{"formula": "Ti₃Mn₃N", "sg": "No. 227", "case": "(311) surface plane", "xc": "r2SCAN meta-GGA", "surface formation energy [J/m²]": 2.28}
{"formula": "Ba6SrBi3F8", "sg": "Pbam", "case": "(100) surface", "xc": "r²SCAN+rVV10", "surface formation energy [J/m²]": 0.68}
{"formula": "ordered Cs₂SbI₀.₅BrCl₄.₅", "sg": "No. 119", "case": "(112) surface plane, same facet, different termination", "xc": "r2SCAN meta-GGA", "surface formation energy [J/m²]": 0.16}
{"formula": "CsIBr₂", "sg": "No. 166", "case": "(112̄0) surface plane, slab thickness = 12.8 Å", "xc": "WC", "remark": "doubtful: it includes the strain energy of another functional's geometry", "surface formation energy [J/m²]": 0.06}
{"formula": "Ca₅P₃F", "sg": "No. 193", "case": "(101̄0) surface plane, P-terminated, with Ca beneath", "xc": "r2SCAN meta-GGA", "surface formation energy [J/m²]": 0.97}
{"formula": "Au₃Ge₂Si₃P₆", "sg": "No. 217", "case": "(111) surface plane", "xc": "r2SCAN meta-GGA", "remark": "may be polar", "surface formation energy [J/m²]": 0.95}
{"formula": "Zr₈Sn", "sg": "No. 139", "case": "(100) surface plane, terminated by a half layer of Zr₂Sn, with 3 Zr beneath", "xc": "r2SCAN meta-GGA", "surface formation energy [J/m²]": 1.75}
{"formula": "Cu3Al", "sg": "Pmmn", "case": "(121) surface", "xc": "r2SCAN meta-GGA", "surface formation energy [J/m²]": 1.62}